{"compound": "GaGeScSe4", "space_group": "I-4m2", "method": "PBEsol", "cell volume [Å³]": 308.0, "number of atoms in the cell": 14}
{"compound": "Ne", "space_group": "Im-3m", "method": "PET-OMat-S+D3(BJ) (machine-learned potential)", "conventional cell volume [Å³]": 42.93, "number of atoms in the cell": 2}
{"compound": "F3InSn", "space_group": "R3c", "method": "optB86b-vdW", "unit cell volume (hexagonal axes, Z = 6) [Å³]": 587.4}
{"compound": "NiSi6V2", "space_group": "Immm", "method": "PBEsol", "unit cell volume (Z = 2) [Å³]": 251.9, "volume per atom [Å³]": 14.00}
{"compound": "cubic germanium monosulfide", "space_group": "Fm-3m", "method": "MACE-MPA-0 (machine-learned potential)", "volume of the conventional unit cell (8 atoms) [Å³]": 162.5}
{"compound": "Cu2Se3Si", "space_group": "Cc", "method": "r2SCANh", "volume of the conventional unit cell [Å³]": 495.8, "number of formula units Z": 4}
{"compound": "GeHfO4", "space_group": "P-6m2", "method": "SevenNet-0 (machine-learned potential)", "volume of the unit cell [Å³]": 307.6, "number of formula units Z": 2}
{"compound": "Na2O6SnTe", "space_group": "R3", "method": "r2SCAN", "volume of the unit cell (hexagonal axes, Z = 3) [Å³]": 390.3}
{"compound": "AlF6Y", "space_group": "R-3", "method": "r2SCAN+rVV10", "unit cell volume (hexagonal axes) [Å³]": 317.0, "number of atoms in the cell": 24}
{"compound": "C18H10F3NO6S4", "space_group": "P-1", "method": "PET-OMat-S+D3(BJ) (machine-learned potential)", "cell volume [Å³]": 982.3, "number of formula units Z": 2}
{"compound": "Ca3F2Fe2O5", "space_group": "I4/mmm", "method": "r2SCAN", "cell volume [Å³]": 297.3, "number of atoms in the cell": 24}
{"compound": "Al2PtRu", "space_group": "P2_1", "method": "r2SCAN", "unit cell volume [Å³]": 113.2, "number of formula units Z": 2, "volume per atom [Å³]": 14.15}